Q: What does MS0 give for Y$_2$LuAlO [P4/mmm, #123] (at 15 GPa)?
A: The atomic volume is 18.0 Å3/atom.

Task: estimate the r²SCAN+rVV10 result for SnTe2 [P21/m].
Answer: atomic volume 32.2 Å3/atom